Simulation summary

formula & symmetry & method & remark & result \\
\hline
R-3m KPrS2(10-14) on Fd-3m Si(100) & - & r²SCAN+rVV10 with HSE06 band edges & 4f levels left out & valence offset (film less substrate) -1.43 eV; conduction offset (film less substrate) 0.526 eV \\
LiAcUO5 & #15 & DFT (r2SCAN) & - & electron mass (along c) 14 m_e \\